At the DFT (r2SCAN) level, amorphous W<sub>71</sub>Mg<sub>29</sub> (remark: a learned potential made the glass; the alloy has partly unmixed; some cells are partly ordered) shows a Fermi-level density of states of 0.60 per eV per atom and a γ<sub>bare</sub> of 1.7 ×10⁻⁴ k_B/K per atom.